Computed values

compound	symmetry	system	theory	remark	result
BaMgIrGa2	P4/mmm	-	r2SCAN	-	unscreened plasma energy of free electrons 2.71 eV; least unscreened plasma energy over polarisations 2.62 eV; lowest plasmon 12.23 eV; sunlight absorbed by an opaque piece 59 %; daylight through a 10 nm film 29 %; width of hyperbolic range 0.00 eV
MgGaAlTe3Se	P1	free holes	HSE06 with spin–orbit coupling	-	Seebeck coefficient at 900 K (doping 1e+18 per cm³) 706 μV/K; Seebeck coefficient at 900 K (doping 1e+19 per cm³) 508 μV/K; Seebeck coefficient at 900 K (doping 1e+20 per cm³) 315 μV/K; Seebeck coefficient at 900 K (doping 1e+21 per cm³) 144 μV/K
Li2Hf2IrPtAlSn	R3m	-	HSE06	-	calculated least direct gap 1.97 eV; calculated band gap with spin-orbit coupling 1.99 eV
Al2Si4O10(O2)	P-1	free holes	HSE06 with spin–orbit coupling	The holes are so heavy that they may hop rather than move in bands, which the calculation assumes	highest power factor over relaxation time (300 K) 0.25 ×10¹⁰ W/(m K² s); highest power factor over relaxation time (600 K) 0.12 ×10¹⁰ W/(m K² s); highest power factor over relaxation time (900 K) 0.084 ×10¹⁰ W/(m K² s)